compound  space group  functional  remark  electronic thermal conductivity from the Wiedemann–Franz law at 300 K [W/m·K]  Pugh ratio (K/G)  longitudinal elastic wave velocity (v$_l$) [km s⁻¹]  shear wave velocity [km s⁻¹]  mean sound speed [km s⁻¹]  Debye temperature [K]  glass limit of κ$_{lat}$ [W/m·K]
BaZnAl$_3$  I4mm, tetragonal  r²SCAN  metallic, and in good metals electrons carry most of the heat  32  1.42  5.08  3.06  3.39  356  0.78